Calculated properties

Formula; Symmetry; Method; Result
NaAgMn2Cl6; R3; r2SCAN+U; formation energy -1.5 eV/atom
IrMgTiZn; F-43m; r²SCAN; "distance between the nearest magnesium and iridium atoms 2.70 angstrom; distance between the nearest titanium and zinc atoms 2.70 angstrom"
Ruddlesden–Popper Fe₂La₂O₇Sr; I4/mmm; HSE06; highest Fe on-site moment magnitude within atom-centered spheres 3.89 Bohr magnetons
Ga₅In; Immm; r²SCAN; "ratio of absorption cross-section to particle volume for a small sphere suspended in water at wavelengths of 400 to 700 nm 4.6 μm²/μm³; ratio of absorption cross-section to particle volume for a small sphere suspended in water at wavelengths of 700 to 1350 nm 1.5 μm²/μm³"